When BaCa(CO3)2 (space group P21/m) is calculated with r²SCAN, the magnitude of the Ca quadrupole coupling constant is 0.986 MHz and the highest nuclear quadrupole resonance frequency of calcium is 0.209 MHz.

When Ti3NbSe8 (space group R-3m) is calculated with r2SCAN+rVV10, the magnitude of the Nb quadrupole coupling constant is 43.3 MHz and the highest nuclear quadrupole resonance frequency of niobium is 7.22 MHz.

When Sr2Zn15Al2 (space group R-3m) is calculated with r²SCAN, the magnitude of the Al quadrupole coupling constant is 6.93 MHz and the highest nuclear quadrupole resonance frequency of aluminum is 2.08 MHz.

We ran r2SCAN+U+rVV10 on Mn3CrO8 (space group R-3m) and found that its magnitude of the Cr quadrupole coupling constant is 41.5 MHz and its highest nuclear quadrupole resonance frequency of chromium is 20.7 MHz.

We ran r²SCAN on BaLaCuSi3 (space group Fmmm) and found that its magnitude of the La quadrupole coupling constant is 9.68 MHz, its highest nuclear quadrupole resonance frequency of lanthanum is 1.97 MHz, its Vzz(Cu) is 3.64 ×10²¹ V/m², its EFG asymmetry parameter η at the Cu site is 0.10, its magnitude of the Cu quadrupole coupling constant is 19.4 MHz and its highest nuclear quadrupole resonance frequency of copper is 9.71 MHz.

When Ba2In2Sn7 (space group C2/m) is calculated with r²SCAN, the magnitude of the In quadrupole coupling constant is 197 MHz and the highest nuclear quadrupole resonance frequency of indium is 32.4 MHz.

When ZrMnGe2 (space group P4/nmm) is calculated with r²SCAN, the magnitude of the Mn quadrupole coupling constant is 16.7 MHz and the highest nuclear quadrupole resonance frequency of manganese is 5.02 MHz.

When SrI2·6H2O (space group P321) is calculated with r2SCAN+rVV10, the magnitude of the I quadrupole coupling constant is 189 MHz and the highest nuclear quadrupole resonance frequency of iodine is 56.8 MHz.

We ran r²SCAN on Sr2Rh5Bi4 (space group Fmmm) and found that its magnitude of the Bi quadrupole coupling constant is 415 MHz and its highest nuclear quadrupole resonance frequency of bismuth is 67.3 MHz.

We ran r²SCAN on KNa2InF6 (space group R3) and found that its magnitude of the In quadrupole coupling constant is 9.11 MHz and its highest nuclear quadrupole resonance frequency of indium is 1.52 MHz.

When Rb2CuF5 (space group P4/mmm) is calculated with r²SCAN, the magnitude of the Cu quadrupole coupling constant is 45.5 MHz and the highest nuclear quadrupole resonance frequency of copper is 22.8 MHz.

When ThGeS (space group I4/mmm) is calculated with r²SCAN, the magnitude of the Ge quadrupole coupling constant is 92.7 MHz, the highest nuclear quadrupole resonance frequency of germanium is 15.1 MHz, the Vzz(S) is -2.28 ×10²¹ V/m², the EFG asymmetry parameter η at the S site is 0.00, the magnitude of the S quadrupole coupling constant is 3.83 MHz and the highest nuclear quadrupole resonance frequency of sulfur is 1.91 MHz.

We ran r2SCAN+rVV10 on NbOI3 (space group C2) and found that its magnitude of the O quadrupole coupling constant is 1.21 MHz and its highest nuclear quadrupole resonance frequency of oxygen is 0.360 MHz.

When BaMgCu (space group I4/mmm) is calculated with r²SCAN, the magnitude of the Mg quadrupole coupling constant is 5.52 MHz, the highest nuclear quadrupole resonance frequency of magnesium is 1.60 MHz, the Vzz(Cu) is -0.21 ×10²¹ V/m², the EFG asymmetry parameter η at the Cu site is 0.00, the magnitude of the Cu quadrupole coupling constant is 1.13 MHz and the highest nuclear quadrupole resonance frequency of copper is 0.565 MHz.

We ran r2SCAN+U on Cr2OCl2 (space group Fddd) and found that its magnitude of the O quadrupole coupling constant is 0.615 MHz, its highest nuclear quadrupole resonance frequency of oxygen is 0.163 MHz, its Vzz(Cl) is -8.67 ×10²¹ V/m², its EFG asymmetry parameter η at the Cl site is 0.21, its magnitude of the Cl quadrupole coupling constant is 17.1 MHz and its highest nuclear quadrupole resonance frequency of chlorine is 8.63 MHz.

We ran r²SCAN on Gd2ZnTiO6 (space group P21/c) and found that its magnitude of the Zn quadrupole coupling constant is 3.59 MHz, its highest nuclear quadrupole resonance frequency of zinc is 0.962 MHz, its Vzz(Ti) is 1.29 ×10²¹ V/m², its EFG asymmetry parameter η at the Ti site is 0.84, its magnitude of the Ti quadrupole coupling constant is 7.68 MHz and its highest nuclear quadrupole resonance frequency of titanium is 1.52 MHz.

We ran r²SCAN on Mg10Zn3In3 (space group P-62m) and found that its magnitude of the In quadrupole coupling constant is 154 MHz and its highest nuclear quadrupole resonance frequency of indium is 24.8 MHz.

We ran r2SCAN+U+rVV10 on TlNiInBr6 (space group P312) and found that its magnitude of the Br quadrupole coupling constant is 183 MHz and its highest nuclear quadrupole resonance frequency of bromine is 95.4 MHz.

We ran r2SCAN+rVV10 on TaOCl2 (space group C2/m) and found that its magnitude of the O quadrupole coupling constant is 0.904 MHz and its highest nuclear quadrupole resonance frequency of oxygen is 0.270 MHz.

When Ba2Pd6InSn (space group C2/m) is calculated with r²SCAN, the magnitude of the In quadrupole coupling constant is 456 MHz, the highest nuclear quadrupole resonance frequency of indium is 76.0 MHz, the Vzz(Sn) is -19.7 ×10²¹ V/m² and the EFG asymmetry parameter η at the Sn site is 0.06.

We ran r2SCAN+rVV10 on C14H14IN3O3S (space group P-1) and found that its magnitude of the I quadrupole coupling constant is 3004 MHz and its highest nuclear quadrupole resonance frequency of iodine is 901 MHz.

When NaCrPu2N4 (space group Cmcm) is calculated with r²SCAN, the magnitude of the Cr quadrupole coupling constant is 28.8 MHz and the highest nuclear quadrupole resonance frequency of chromium is 14.9 MHz.

When LaNiPdSbAs (space group P4/nmm) is calculated with r²SCAN, the magnitude of the Ni quadrupole coupling constant is 2.03 MHz, the highest nuclear quadrupole resonance frequency of nickel is 1.02 MHz, the Vzz(Sb) is 3.00 ×10²¹ V/m², the EFG asymmetry parameter η at the Sb site is 0.00, the magnitude of the Sb quadrupole coupling constant is 39.4 MHz and the highest nuclear quadrupole resonance frequency of antimony is 11.8 MHz.

We ran r²SCAN on ordered Ga0.5Al0.5N (space group P3m1) and found that its magnitude of the Al quadrupole coupling constant is 1.02 MHz and its highest nuclear quadrupole resonance frequency of aluminum is 0.306 MHz.

We ran r²SCAN on La2Pd4ZnAs3 (space group P-4m2) and found that its magnitude of the Zn quadrupole coupling constant is 0.797 MHz and its highest nuclear quadrupole resonance frequency of zinc is 0.239 MHz.

We ran r²SCAN on Ba2Au3Ga4Al (space group P-4m2) and found that its magnitude of the Al quadrupole coupling constant is 6.30 MHz and its highest nuclear quadrupole resonance frequency of aluminum is 1.89 MHz.

We ran r²SCAN on TiPdPt (space group Pnma) and found that its magnitude of the Pd quadrupole coupling constant is 61.4 MHz and its highest nuclear quadrupole resonance frequency of palladium is 17.7 MHz.

When VMo2Te6 (space group C2/m) is calculated with r2SCAN+rVV10, the magnitude of the Mo quadrupole coupling constant is 3.70 MHz and the highest nuclear quadrupole resonance frequency of molybdenum is 0.995 MHz.

We ran r2SCAN+rVV10 on SrPdBi3 (space group Pmn21) and found that its magnitude of the Pd quadrupole coupling constant is 36.7 MHz and its highest nuclear quadrupole resonance frequency of palladium is 10.7 MHz.

We ran r²SCAN on TaV5S2 (space group Immm) and found that its magnitude of the S quadrupole coupling constant is 2.53 MHz and its highest nuclear quadrupole resonance frequency of sulfur is 1.37 MHz.

When ScTi2SnN (space group P4/mmm) is calculated with r²SCAN, the magnitude of the Ti quadrupole coupling constant is 54.7 MHz, the highest nuclear quadrupole resonance frequency of titanium is 11.7 MHz, the Vzz(Sn) is 3.31 ×10²¹ V/m², the EFG asymmetry parameter η at the Sn site is 0.23, the Vzz(N) is 1.34 ×10²¹ V/m² and the EFG asymmetry parameter η at the N site is 0.06.

When SrPd9As2 (space group I41/amd) is calculated with r²SCAN, the magnitude of the As quadrupole coupling constant is 43.5 MHz and the highest nuclear quadrupole resonance frequency of arsenic is 24.3 MHz.